First-principles data

K$_{2}$Pb$_{4}$Si$_{8}$O$_{21}$ (P$\bar{1}$, triclinic)
functional: r²SCAN
theoretical bandgap energy: 3.84 eV

Ga3AlSbP3 (Pm)
functional: TPSS
theoretical bandgap energy: 0.42 eV

Ba7SrNb16O48 (Fmm2)
functional: r2SCANh
theoretical bandgap energy: 3.42 eV

Hf$_{2}$Zn$_{3}$Al$_{3}$ (Pmmm, orthorhombic)
functional: PBEsol+SOC
theoretical bandgap energy: 0.00 eV